Calculated properties

Calculations on F replacing O (next to 1 Mg, 2 Sn and 1 Zn) in MgZn₃Sn₂O₈ (space group C2/m) (substitution level 1/16) with HSE06 yield a calculated widest band gap in the vicinity of the Fermi level of 2.456 eV and a calculated E_LUMO − E_HOMO of 0.000 eV.
Calculations on S replacing O (next to 4 La) in La₂SnO₅ (space group Pbam) (substitution level 1/20) with SOGGA yield a calculated widest band gap in the vicinity of the Fermi level of 1.545 eV and a calculated E_LUMO − E_HOMO of 1.545 eV.
With DD-r2SCANH, we obtain for CdAl₄As₄Se (space group R3m) a calculated widest band gap in the vicinity of the Fermi level of 2.528 eV and a calculated E_LUMO − E_HOMO of 2.528 eV.
With HSE06, we obtain for Ga₂Al₂N₃P (space group Cmm2) a calculated widest band gap in the vicinity of the Fermi level of 0.824 eV and a calculated E_LUMO − E_HOMO of 0.824 eV.
With r2SCAN+D3(BJ), we obtain for In replacing Cd (site 5 of 5) in Cd₅Zn₅S₈Te₂ (space group P1) (substitution level 1/10) a calculated widest band gap in the vicinity of the Fermi level of 0.827 eV and a calculated E_LUMO − E_HOMO of 0.000 eV.
Calculations on Hg₂Zn₅S₆Se (space group Cm) with r2SCAN50 yield a calculated widest band gap in the vicinity of the Fermi level of 4.422 eV and a calculated E_LUMO − E_HOMO of 4.422 eV.
Calculations on the neutral Li interstitial in LaOH (space group F4̄3m) (24-atom supercell) with TM yield a calculated widest band gap in the vicinity of the Fermi level of 2.895 eV and a calculated E_LUMO − E_HOMO of 0.000 eV.
Calculations on Se replacing I (site 2 of 4) in CdI₃ (space group C2) (substitution level 1/36) with HSE12s (remark: doubtful) yield a calculated widest band gap in the vicinity of the Fermi level of 1.483 eV.
Calculations on Cd replacing Hg in HgGa₂S₂Se₂ (space group P1) (substitution level 1/5) with HSE06 yield a calculated widest band gap in the vicinity of the Fermi level of 2.252 eV and a calculated E_LUMO − E_HOMO of 2.252 eV.
Calculations on Se replacing P in Al₄PAsSb₂ (space group Pmm2) (substitution level 1/4) with PBEsol yield a calculated widest band gap in the vicinity of the Fermi level of 0.496 eV and a calculated E_LUMO − E_HOMO of 0.000 eV.
With HISS, we obtain for H replacing O (site 2 of 3) in orthorhombic Ba₂SiO₄ (space group Pnma) (substitution level 1/16) a calculated widest band gap in the vicinity of the Fermi level of 5.225 eV, a calculated E_LUMO − E_HOMO of 0.427 eV, a cell spin magnetic moment of 1 μ_B and a largest atomic spin magnetic moment of 0.059 μ_B.
Calculations on Bi replacing Te in K₂SnSeTe (space group P2₁/m) (Bi doping level: 12.5%) with HSE06 yield a calculated widest band gap in the vicinity of the Fermi level of 1.036 eV and a calculated E_LUMO − E_HOMO of 0.000 eV.